DFT results

At the HSE06 + SOC level, conduction-band electrons in AgGeSiP3 [#8] shows a peak thermoelectric power factor per relaxation time at 300 K for a thermopower magnitude of 100 μV/K or more of 12 ×10¹⁰ W/(m K² s) and a peak thermoelectric power factor per relaxation time at 600 K for a thermopower magnitude of 100 μV/K or more of 49 ×10¹⁰ W/(m K² s).